{"formula": "MoNbSi₂", "sg": "P3m1", "xc": "PET-OMat-S (machine-learned potential)", "unit cell volume [Å³]": 125.1, "number of formula units Z": 2, "volume per atom [Å³]": 15.64}
{"formula": "Ni4GeSi3", "sg": "P21", "xc": "GFN1-xTB (tight binding)", "remark": "doubtful: it relaxed to a cell whose proportions differ from the given one's by over 8%", "unit cell volume [Å³]": 220.7, "number of atoms in the cell": 16}
{"formula": "Sc4SnAsTe2", "sg": "P2/m", "xc": "r²SCAN", "unit cell volume (8 atoms) [Å³]": 194.8}
{"formula": "Al₄CoNi", "sg": "P2/m", "xc": "PET-OMat-S (machine-learned potential)", "unit cell volume (Z = 1) [Å³]": 78.59}